{"formula": "CdZnS2", "sg": "P-4m2", "xc": "r2SCAN", "vibrational contribution to the free energy at 50 K [meV atom⁻¹]": 35, "vibrational contribution to the free energy at 100 K [meV atom⁻¹]": 31, "vibrational contribution to the free energy at 200 K [meV atom⁻¹]": 12, "vibrational contribution to the free energy at 298 K [meV atom⁻¹]": -18, "vibrational contribution to the free energy at 600 K [meV atom⁻¹]": -149, "vibrational contribution to the free energy at 1000 K [meV atom⁻¹]": -382}
{"formula": "Am5Ta2O12", "sg": "C2/m", "xc": "r2SCAN", "net magnetization [Bohr magnetons per atom]": 1.6}
{"formula": "Pd4Ag4Au5", "sg": "No. 87", "xc": "r2SCAN", "small-sphere absorption in water over the 400–700 nm range [μm²/μm³]": 22, "small-sphere absorption in water over the 700–1350 nm range [μm²/μm³]": 4.7}
{"formula": "SrCa2Ag9", "sg": "No. 166", "xc": "r2SCAN", "Re(ε) at 633 nm": -14, "imaginary permittivity ε″ at 633 nm": 4.9}